Calculated properties

* rhombohedral Cu3VTe3S [#160], absolute temperature 600 K: DFT (r2SCAN) lattice thermal conductivity 3.0 W/(m K), isotopically pure lattice thermal conductivity 3.0 W/(m K), lattice thermal conductivity in 100 nm grains 1.9 W/(m K), lattice thermal diffusivity 1.8 mm²/s, isochoric heat capacity 1.69 MJ/(m³ K), heat capacity weighted anharmonic linewidth percent of frequency 3.6
* cubic Ba2MnTeO6 [#225]: r2SCAN+U field gradient Vzz (Te) 0.112 ×10²¹ V/m², field gradient's asymmetry (Te) 0.00, field gradient Vzz (O) 11.9 ×10²¹ V/m², field gradient's asymmetry (O) 0.00, quadrupole coupling size (O) 7.36 MHz